Simulation summary

DFT-r2SCAN predicts that Ni2Y7Se2 [Imm2] has a d(log moment)/d(log volume) of 1.92 and a bulk modulus (K) of 63.6 GPa.
DFT-r2SCAN predicts that Fe2YSiP [I4mm] has a d(log moment)/d(log volume) of 2.36 and a bulk modulus (K) of 117 GPa.
DFT-r2SCAN predicts that EuTaO4 [C2/c] has a d(log moment)/d(log volume) of 0.12 and a bulk modulus (K) of 147 GPa.
DFT-r2SCAN predicts that Ca6Sr6Ba [P6/mmm] has a d(log moment)/d(log volume) of -0.05 and a bulk modulus (K) of 13.2 GPa.
DFT-r2SCAN predicts that Ga8Ir2Mn [C2/m] has a d(log moment)/d(log volume) of 3.26 and a bulk modulus (K) of 90.1 GPa.
DFT-r2SCAN gives CoNi8Sn2S2 [I-4m2] a d(log moment)/d(log volume) of 2.46 and a bulk modulus (K) of 141 GPa.
DFT-r2SCAN predicts that Mg2YLa [P4/mmm] has a d(log moment)/d(log volume) of 2.75 and a bulk modulus (K) of 37.9 GPa.
DFT-r2SCAN gives V3CaSb4 [Fmmm] a d(log moment)/d(log volume) of 2.15 and a bulk modulus (K) of 55.2 GPa.
DFT-r2SCAN predicts that C15 Laves phase Mg2Ce has a d(log moment)/d(log volume) of 0.71 and a bulk modulus (K) of 35.2 GPa.
DFT-r2SCAN predicts that AlVCo2 [Fm-3m] has a d(log moment)/d(log volume) of 0.79 and a bulk modulus (K) of 205 GPa.
DFT-r2SCAN gives GaIrTi6 [Pm-3] a d(log moment)/d(log volume) of 1.02 and a bulk modulus (K) of 147 GPa.
DFT-r2SCAN predicts that W2Co3Rh3 [Pm] has a d(log moment)/d(log volume) of 2.07 and a bulk modulus (K) of 265 GPa.
r²SCAN+U gives BaLaCoO4 [Cm] a d(log moment)/d(log volume) of 0.74 and a bulk modulus (K) of 130 GPa.
r²SCAN+U predicts that Nb4Fe2BaO14 [P-1] has a d(log moment)/d(log volume) of 0.01 and a bulk modulus (K) of 32.0 GPa.
DFT-r2SCAN predicts that Au4Rh3La2 [Fmmm] has a d(log moment)/d(log volume) of 2.81 and a bulk modulus (K) of 124 GPa.
DFT-r2SCAN predicts that Ga2Rh4FeSc [P4/mmm] has a d(log moment)/d(log volume) of 0.44 and a bulk modulus (K) of 198 GPa.